{"compound": "RbSiAsS4", "space_group": "P21/m", "method": "r2SCAN+rVV10", "avg. Bader vol. (Rb) [Å3]": 28.2, "avg. Bader vol. (Si) [Å3]": 5.6, "avg. Bader vol. (As) [Å3]": 18.7, "avg. Bader vol. (S) [Å3]": 31.7}